When Pu2Fr2O7 (C2/m) is calculated with r2SCAN+U, the size of the spin moment per plutonium atom with spin-orbit interaction included is 1.63 μB.
When ZnRu2Si2 (P4/mbm) is calculated with r²SCAN, the minimum ruthenium–silicon bond distance d_min is 2.46 Å and the minimum ruthenium–zinc bond distance d_min is 2.61 Å.
When V2O6H3 (P-1) is calculated with HSE06, the size of the largest magnetic moment inside any vanadium atomic sphere is 0.75 μB and the size of the largest magnetic moment inside any oxygen atomic sphere is 0.14 μB.
When ordered Ba0.5Sr0.5Te (R-3m) (-1.5% uniaxial strain parallel to [11-20]) is calculated with SG4, the volume per atom is 38.6 Å3/atom.
We ran r2SCAN+U on FeMg2O4 (Fd-3m) and found that its average net Bader charge per Mg atom is 1.75 e, its average net Bader charge per Fe atom is 1.89 e and its average net Bader charge per O atom is -1.35 e.
We ran r²SCAN on CaLaGa2 (Fm-3m) and found that its Ca 3d contribution to N(E_F) in states per eV per Ca atom is 0.44, its La 5d contribution to N(E_F) in states per eV per La atom is 0.65, its La 4f contribution to N(E_F) in states per eV per La atom is 0.18, its Ga 4s contribution to N(E_F) in states per eV per Ga atom is 0.053 and its Ga 4p contribution to N(E_F) in states per eV per Ga atom is 0.57.
We ran r²SCAN on SnPdMgLi (F-43m) and found that its bulk modulus K is 83 GPa.
We ran r²SCAN on Zr2ZnSrN4 (Cmcm) and found that its Pugh's ratio B/G is 1.64, its v_l is 7.02 km/s, its transverse wave speed c_T is 4.07 km/s, its Debye velocity is 4.52 km/s, its Debye temp. is 568 K and its κ_ph,min is 1.5 W m⁻¹ K⁻¹.
We ran r²SCAN on AlNi3Fe2 (Cmcm) and found that its E_form is -0.26 eV/atom.
We ran r²SCAN on a (10-10)-oriented NaK3P2O6F2 surface (P-3m1) (top layer a half layer of KNa, then 2 O) and found that its vertical relaxation of surface sodium (negative towards the centre of the slab) is -0.29 Å and its vertical relaxation of surface potassium (negative towards the centre of the slab) is -0.25 Å.
When a (101)-oriented Cu3Pd4Mg surface (P4/mmm) (top layer MgCu, then 2 Pd) is calculated with r²SCAN, the work function Φ is 3.82 eV.
We ran r2SCAN+rVV10 on 2H-VS2 (P63/mmc) and found that its valence-band separation E_v1 − E_v2 within the VBM spin channel is 0.00 eV.
We ran r²SCAN on CdSe2O5 (C2/c) and found that its elastic stiffness constant C46 is 8.7 GPa.
We ran r²SCAN on Ru6Sc5La (Immm) and found that its bulk modulus K is 140 GPa.
We ran PBEsol on Pd2AgZn (P4/mmm) and found that its DOS within ~0.4 eV of E_F is 0.255 states/eV per atom.
We ran r2SCAN with the coupling to phonons on Tc3Ti (Fm-3m) (spin-orbit: if heavy) and found that its γ (r2SCAN, with SOC correction if any) is 12.27 mJ/(mol K²).
We ran r²SCAN on a (100)-oriented SnZnPdIr surface (I-4m2) (t_film = 8.3 Å) and found that its γ_surf is 1.25 J/m^2.
When IrMo2Ti8 (C2/m) is calculated with r²SCAN, the elastic stiffness constant C44 is 53.6 GPa, the elastic stiffness constant C55 is 59.2 GPa, the elastic stiffness constant C66 is 64.2 GPa, the elastic stiffness constant C15 is -1.7 GPa, the elastic stiffness constant C25 is 9.4 GPa and the elastic stiffness constant C35 is 10.3 GPa.
We ran r²SCAN on NiCeGe2 (Cmcm) and found that its ω_p is 2.90 eV, its rms electron group velocity at E_F is 2.91 ×10⁵ m/s, its resistivity–mean free path product (ρλ) is 19.0 ×10⁻¹⁶ Ω m², its plasma frequency along the direction where it is lowest is 2.74 eV, its largest intraband plasma frequency is 3.00 eV and its ρ × λ (best axis) is 17.8 ×10⁻¹⁶ Ω m².
We ran r²SCAN on Cr2NaRb3O8 (P-3m1) and found that its magnetic moment is 0.00 μB per atom.
We ran r²SCAN on Ca/Ge site exchange in Ca5Ge4 (C2/m) (charge: 0) and found that its E_f (close antisite pair) is 2.98 eV.
When MgBa2TeO6 (Fm-3m) is calculated with GW (G0W0@r2SCAN), the calculated VBM–CBM gap is 4.74 eV.
When n-type conduction in VCu2AgSe4 (P-42m) is calculated with r2SCAN + SOC (remark: The undoped crystal's own electrons and holes change the coefficient by 10 μV/K or more up to 10¹⁸ per cm³ at 600 K and up to 10¹⁹ at 900 K, and the second set's often at heavier doping and lower temperature too. Those values, of which some even have their sign reversed, hang on the gap, and on giving electrons and holes the same relaxation time. r2SCAN usually makes a gap too narrow. HSE06 gives these bands a gap of 1.59 eV), the S (300 K, doping 1e+18 cm⁻³) is -669 uV/K, the S (300 K, doping 1e+19 cm⁻³) is -472 uV/K, the S (300 K, doping 1e+20 cm⁻³) is -281 uV/K and the S (300 K, doping 1e+21 cm⁻³) is -122 uV/K.
When C3H6O (P21/c) (at 1.5 GPa) is calculated with PBE0-1/3, the calculated VBM–CBM gap is 6.93 eV.
We ran LDA on InLuSi2O7 (C2) and found that its calculated VBM–CBM gap is 3.63 eV.
We ran r2SCAN+rVV10 on a Ti2AlN (0001)/Bi2TeO5 (100) stack (remark: this method failed a lab check: work of separation) and found that its work of interfacial separation is 3.80 J/m^2.
We ran r²SCAN on PuMg3Li2O6 (C2/m) and found that its E_above_hull is 62 meV atom⁻¹, its crystal binding energy relative to isolated atoms is 5.20 eV/atom, its density ρ is 5.75 g/cc and its ΔE_f with SOC is -2.830 eV/atom.
When Cu2Mn3SnP6O24 (P1) is calculated with r2SCAN+U, the occupation n_3d per Cu atom is 9.2, the VBM-referenced center of mass of the occupied Cu 3d partial DOS is -4.42 eV, the occupation n_3d per Mn atom is 4.8, the VBM-referenced center of mass of the occupied Mn 3d partial DOS is -4.34 eV, the occupation n_5s per Sn atom is 0.6 and the VBM-referenced center of mass of the occupied Sn 5s partial DOS is -9.47 eV.
We ran r²SCAN on Pd3AgAu12 (P4/mmm) and found that its imaginary part of the interband dielectric function at 0.5 eV is 23, its imaginary part of the interband dielectric function at 0.75 eV is 13, its imaginary part of the interband dielectric function at 1 eV is 12, its imaginary part of the interband dielectric function at 1.25 eV is 15, its imaginary part of the interband dielectric function at 1.5 eV is 14 and its imaginary part of the interband dielectric function at 2 eV is 12.
When PtRu6V5 (Immm) is calculated with r²SCAN, the occupation n_3d per V atom is 3.8, the mean energy of the filled vanadium 3d states measured from the Fermi level is -2.67 eV, the occupation n_4d per Ru atom is 7.3, the mean energy of the filled ruthenium 4d states measured from the Fermi level is -3.21 eV, the occupation n_5d per Pt atom is 8.8 and the mean energy of the filled platinum 5d states measured from the Fermi level is -4.31 eV.
We ran r²SCAN on La2AuSn8 (P4/mmm) and found that its La 5d contribution to N(E_F) in states per eV per La atom is 0.46, its La 4f contribution to N(E_F) in states per eV per La atom is 0.16, its Au 5d contribution to N(E_F) in states per eV per Au atom is 0.13, its Sn 5s contribution to N(E_F) in states per eV per Sn atom is 0.086 and its Sn 5p contribution to N(E_F) in states per eV per Sn atom is 0.40.
When Mo5V2 (C2/m) is calculated with MACE-MPA-0 (machine-learned potential), the bulk modulus K is 293 GPa.